Simulation summary

KICl₂ (potassium dichloroiodate(I)) (space group P6₃/mmc, hexagonal) / DFT (r2SCAN) / density: 2.42 g/cm³ / energy above competing phases: 54 meV/atom / cohesive energy: 2.38 eV/atom
Be₂UO₅ (space group R-3m, rhombohedral) / r2SCAN+rVV10 / density: 6.15 g/cm³ / energy above competing phases: 199 meV/atom / cohesive energy: 6.44 eV/atom
Hf2SnO2S4 (space group P-3m1) / r2SCAN+rVV10 / density: 6.23 g/cm³ / energy above competing phases: 51 meV/atom / cohesive energy: 5.90 eV/atom
double perovskite Sr₂CuOsO₆ / DFT (r2SCAN) / density: 7.10 g/cm³ / energy above competing phases: 8 meV/atom / cohesive energy: 5.23 eV/atom / states at Fermi level: 0.46 per eV per atom